[r2SCAN+rVV10] RbGaF₄ (#63): unit-cell volume = 373.0 Å³, number of formula units Z = 4
[r²SCAN] HfZr₃N₄ (#221): conventional cell volume = 95.38 Å³, number of atoms in the cell = 8
[PET-MAD-S 1.6 (machine-learned potential)] Rb₂SbSeCl₅ (#107): volume of the unit cell (18 atoms) = 543.2 Å³
[r2SCAN+rVV10] YSbTe (P4/nmm): cell volume V = 167.6 Å³, number of formula units Z = 2
[r²SCAN] NiPd₄Bi (#12): unit cell volume (12 atoms) = 188.6 Å³
[LDA] In₂AlP₃ (#119): unit cell volume (12 atoms) = 277.5 Å³
[HSE] Na₃VS₂Se₂ (#42): volume of the conventional unit cell (32 atoms) = 756.7 Å³
[r²SCAN] Na3Li(CN2)2 (R-3): unit cell volume (hexagonal axes) = 815.4 Å³, number of atoms in the cell = 60
[rev-vdW-DF2] Tl4NbMoS4 (Pm): unit-cell volume = 230.3 Å³, number of atoms in the cell = 10
[vdW-DF3-opt1] Hf₆CO₂ (#162): volume of the unit cell (Z = 1) = 137.1 Å³, volume per atom = 15.24 Å³
[GGA-PBEsol] PdBi (#194): unit cell volume = 88.49 Å³, number of formula units Z = 2
[r²SCAN] antiperovskite Sc3InN (Pm-3m): unit cell volume (Z = 1) = 88.91 Å³